Hf4 Nb1 Zn3 in P4/mmm by r²SCAN -> energy above hull 41 meV/atom, cohesive energy 4.70 eV/atom, states at Fermi level 0.81 per eV per atom, unenhanced Sommerfeld coefficient 15.20 mJ/(mol K²), density 11.33 g/cm³, formation energy with spin-orbit coupling -0.160 eV/atom
Mo3 S2 Se4 in P-3m1 by PBEsol+DMFT -> electronic heat capacity coefficient γ 8.280 mJ/(mol K²)
CuBS2 in I-42d by r²SCAN -> isochoric heat capacity (50 K) 12.8 J/(mol K), isochoric heat capacity (100 K) 33.2 J/(mol K), isochoric heat capacity (200 K) 62.4 J/(mol K), isochoric heat capacity (298 K) 78.0 J/(mol K), isochoric heat capacity (600 K) 93.2 J/(mol K), isochoric heat capacity (1000 K) 97.2 J/(mol K)
Al1 Ti2 V1 in Cmcm, double counting: fixed, bands: pbesol, kelvin: 600 by PBEsol+DMFT at 600 K with a fixed double counting -> magnetic ions' share of the states at the poorer edge of the gap by DMFT, taken as 0 if there is no gap or a wide band sets it 0.00 %, electronic heat capacity coefficient by DMFT 17.6 mJ/(mol K²)